compound; symmetry; system; functional; result
In₂PbF₄; I4/mmm, tetragonal; ultrathin sheet, 2-layer stack; vdW-DF3-opt1; cleavage energy 0.42 J/m2
Ag3ZrTe4; P-43m; -; r²SCAN+rVV10; formation enthalpy -0.36 eV atom⁻¹
Ca₃Cu₂Si₃; Cmcm, orthorhombic; -; r²SCAN; "unscreened Drude plasma frequency ħω_p 3.14 eV; smallest principal Drude plasma energy ħω_p 1.86 eV; lowest volume plasmon energy Ep 13.65 eV; opaque-surface solar absorptance α_sol 51 %; visible light transmittance of a 10 nm film 30 %; width of the hyperbolic frequency range 0.10 eV"
Cs₂KIrH₆; Fm3̄m, cubic; -; r²SCAN; theoretical direct gap Eg,dir 3.108 eV
SnSiTe3; C2/m; -; r²SCAN+rVV10; "E above hull 92 meV per atom; atomization energy per atom 3.26 eV atom⁻¹; D_calc 5.20 g/cc; formation energy E_f calculated with spin–orbit coupling (SOC) -0.091 eV atom⁻¹"
HfZrCTe; R3m, rhombohedral; -; r²SCAN; "hafnium 5d density of states at the Fermi energy per eV per hafnium atom 0.27; zirconium 4d density of states at the Fermi energy per eV per zirconium atom 0.27; carbon 2p density of states at the Fermi energy per eV per carbon atom 0.044; tellurium 5s density of states at the Fermi energy per eV per tellurium atom 0.007; tellurium 5p density of states at the Fermi energy per eV per tellurium atom 0.025"
C₃₂H₂₈Cl₂CuN₄O₂; P1̄, triclinic; -; r²SCAN+rVV10; "magnitude of the O quadrupole coupling constant 8.54 MHz; frequency of the uppermost O NQR line 2.55 MHz; EFG tensor eigenvalue Vzz for Cl 12.9 ×10²¹ V/m²; Cl quadrupolar asymmetry parameter ηQ 0.09; magnitude of the Cl quadrupole coupling constant 25.4 MHz; frequency of the uppermost Cl NQR line 12.7 MHz"
Au₅ZnGa; Cmcm, orthorhombic; -; r²SCAN; "intraband plasma frequency 6.47 eV; square root of the mean-square Fermi velocity 10.2 ×10⁵ m/s; λ × ρ0 12.6 ×10⁻¹⁶ Ω m²; lowest Drude plasma frequency 6.14 eV; ħω_p (max) 7.05 eV; resistivity × MFP along the best axis 10.7 ×10⁻¹⁶ Ω m²"